First-principles data

Fe3 Ni5 (R-3m), +1.6% biaxial strain parallel to (0001) | r2SCAN | volume: 11.3 Å³ per atom
scheelite-type YVO4 (I41/a), substitutional Cl on the O site (Cl_O) | HSE06 | transition level above valence band (+1/0): 2.54 eV | transition level below conduction band (+1/0): 1.86 eV
Zr2Au6Al (C2/m) | r2SCAN | mean Bader charge (Zr): 1.83 e | mean Bader charge (Au): -0.87 e | mean Bader charge (Al): 1.57 e
Bi1 Rh1 Sb1 (P21/c) | r2SCAN | volume: 23.5 Å³ per atom
Er1 Mn1 Ni4 (F-43m), Cr as a dilute alloying solute | r2SCAN (remark: it replaces Mn; 4f moments left out) | heat of solution at saturation: 0.33 eV | change of volume: 0.4 Å³ per solute atom | solute moment: -3.7 μB
Mn2 O4 Se1 Sr2 (Pnma), at a temperature of 600 K | r2SCAN | frequency below which heat is carried in 100 nm grains (50%): 55 cm-1 | frequency below which heat is carried in 100 nm grains (90%): 482 cm-1
K3P (P63/mmc) | HSE06 | computed least direct gap: 0.95 eV | computed band gap with spin-orbit coupling: 0.88 eV
Ga1 Te2 Tl1 (I4/mcm), at a temperature of 300 K | r²SCAN+rVV10 | lattice thermal conductivity (a): 0.35 W/(m K) | lattice thermal conductivity (b): 0.35 W/(m K) | lattice thermal conductivity (c): 1.4 W/(m K) [experiment: thermal conductivity 0.5 W/(m K) (TlSe type)]
C14H16N2O8Zn (P-1) | r²SCAN+rVV10 | bulk modulus: 29 GPa
Fr1 Ga1 P1 (Immm) | r²SCAN+rVV10 | field gradient Vzz (Fr): 20.5 ×10²¹ V/m² | field gradient's asymmetry (Fr): 0.16 | field gradient Vzz (Ga): 19.3 ×10²¹ V/m² | field gradient's asymmetry (Ga): 0.03 | quadrupole coupling size (Ga): 79.7 MHz | highest NQR line (Ga): 39.8 MHz
Cd2 S1 Se2 Zn1 (Cmc21), substitutional F on the S site (F_S) | r²SCAN+rVV10 with HSE06 band edges | zero phonon line (hole capture at charge -1): 1.59 eV | relaxation energy (hole capture at charge -1): 0.49 eV | mean phonon energy (hole capture at charge -1): 19 meV | lower bound on the Huang Rhys factor (hole capture at charge -1): 26.3 | classical barrier to nonradiative capture (hole capture at charge -1): 0.62 eV | emission peak if radiative (hole capture at charge -1): 1.10 eV
As1 Ca1 F5 (P21/c) | r2SCAN | mean electron mass: 4.20 electron masses